ordered MgHf$_{0.25}$Ti$_{0.75}$N$_2$ in C2/m | an optimally tuned hybrid with spin-orbit coupling | theoretical band gap: 1.2 eV
Ba$_2$PaPuO$_6$ in P2$_1$/c | HSE06 hybrid DFT | theoretical band gap: 2.8 eV
C$_{10}$H$_{14}$S$_2$ in C2/c | HSE06 hybrid DFT | theoretical band gap: 4.2 eV
Ca2Sc2O5 in C2/m | GGA-PBEsol | theoretical band gap: 3.3 eV